According to DFT (PBEsol), rhombohedral SnZnSeTe (R3m, rhombohedral) has a volume of the conventional unit cell (hexagonal axes, Z = 3) of 292.0 Å³ and a volume per atom of 24.33 Å³.

According to DFT (PBEsol), monoclinic HfTiMo2O8 (P2, monoclinic) has a volume of the conventional unit cell of 150.9 Å³ and a number of atoms in the cell of 12.